First-principles data

Cd$_5$FeZr$_6$ (space group Immm, orthorhombic) / r2SCAN / lattice constant a 4.864 Å / lattice constant b 7.073 Å / lattice constant c 14.39 Å / density 7.815 g/cm³ / mean distance to the nearest neighbour 2.848 Å / shortest distance from Zr to its first shell of neighbours 2.677 Å